## FeO6RbTe (P312, No. 149)
r2SCAN + spin-orbit coupling results
spin magnetization μ₀M: 0.25 T

## strontium zinc niobate (Sr3ZnNb2O9) (P-3m1, No. 164), (11-21) surface plane, terminated by O (out of NbO2) over NbO (out of NbO2) and SrO, from the bulk band edges
DFT (r2SCAN) results
conduction band minimum below the vacuum level: 3.05 eV

## AgO7Si2Zr (C2, No. 5), temp. 300 K
DFT (r2SCAN) results
phonon frequency at which cumulative κ_lat reaches 50% of the total: 81 1/cm
phonon frequency at which cumulative κ_lat reaches 90% of the total: 291 1/cm

## MgPtSi (Pnma, No. 62)
DFT (r2SCAN) results
single-crystal elastic constant C11: 156 GPa
single-crystal elastic constant C12: 88.4 GPa
single-crystal elastic constant C13: 107 GPa
single-crystal elastic constant C22: 180 GPa
single-crystal elastic constant C23: 140 GPa
single-crystal elastic constant C33: 203 GPa

## CH7N9 (P21/c)
hybrid DFT (HSE06) results
calculated energy gap: 6.22 eV

## Ba2Bi2O5 (P21/c, No. 14)
HLE17 results
calculated lowest direct band-gap energy E_dir: 2.738 eV

## As2GeTe4 (R-3m, No. 166), CB electrons
r2SCAN + spin-orbit coupling results
remark: The undoped crystal's own electrons and holes change the coefficient by 10 μV/K or more up to 10¹⁸ per cm³ at 300 K, up to 10¹⁹ at 600 K and up to 10²⁰ at 900 K, and the second set's often at heavier doping and lower temperature too. Those values hang on the gap, and on giving electrons and holes the same relaxation time. r2SCAN usually makes a gap too narrow. HSE06 gives these bands a gap of 0.31 eV
Seebeck coefficient α for a doping density of 1e+20/cm³ at 900 K: -187 μV K⁻¹
Seebeck coefficient α for a doping density of 1e+21/cm³ at 900 K: -141 μV K⁻¹

## Ag4P2S7 (C2/c, No. 15), Ag(i), in the growth limit that most favours this defect
r2SCAN with HSE06 band edges results
formation energy at the VBM for charge state +1: -0.14 eV
formation energy at the VBM for charge state 0: 1.74 eV
formation energy at the VBM for charge state -1: 3.35 eV

## Be6Fe8OsSi9 (Cmmm, No. 65)
DFT (r2SCAN) results
calculated energy gap: 0.00 eV

## La5Pb3Zn (P63/mcm, No. 193)
DFT (r2SCAN) results
bulk modulus B_0: 48 GPa

## La2Ti3O9 (P-1), holes
r2SCAN + spin-orbit coupling results
largest ratio of power factor to scattering time at 300 K: 7.6 ×10¹⁰ W/(m K² s)
largest ratio of power factor to scattering time at 600 K: 9.6 ×10¹⁰ W/(m K² s)
largest ratio of power factor to scattering time at 900 K: 11 ×10¹⁰ W/(m K² s)

## CrIr3 (Pmmn, No. 59), V(Ir)^× (site 2 of 2), periodic cell with 32 atoms
DFT (r2SCAN) results
average nearest-neighbor outward relaxation at the defect site: -0.036 Å
largest atomic shift in the host crystal: 0.085 Å